First-principles data

Calculations on orthorhombic B5N2P3 (Imm2) with PET-MAD-S 1.6 (machine-learned potential) yield a unit cell volume of 184.7 Å³, a number of formula units Z of 2 and a volume per atom of 9.236 Å³.